Computed values

We ran PBEsol+D3(BJ) on KNaZnO$_2$ in C2/c and found that its cell volume (Z = 4) is 290.0 Å³.
When RhAg2Ga in P4/mmm is calculated with DFT-PBEsol, the cell volume (4 atoms) is 60.66 Å³ and the volume per atom is 15.17 Å³.
When SrZnC2O6 in R-3 is calculated with MACE-MPA-0 (machine-learned potential), the cell volume (hexagonal axes, 30 atoms) is 362.9 Å³.
When MgTaRu$_2$ in P4/mmm is calculated with DFT (r2SCAN), the cell volume is 61.24 Å³ and the number of atoms in the cell is 4.